Gd2Cu2O2TeS in P4mm, 155Gd Mössbauer spectrum by r2SCAN => average Mössbauer isomer shift (IS) referenced to a source in a matrix of SmPd3 0.53 mm/s